Computed values

Ni2FeO4 (Fd-3m) / r2SCAN / reflectivity difference ΔR between polarisations at λ = 633 nm: 0 points / mean imaginary relative permittivity ε″ due to interband transitions in the 800–2500 nm range: 6.1 / volume-normalized absorption cross-section of a small spherical particle in water, averaged over λ = 700–1350 nm: 8.5 μm² per μm³ / volume-normalized absorption cross-section of a small spherical particle in water, averaged over λ = 400–700 nm: 9.3 μm² per μm³
orthorhombic CaRuO₃ (Pnma), wavelength: 633, thickness: 10 / r2SCAN / reflectivity difference ΔR between polarisations at λ = 633 nm: 2 points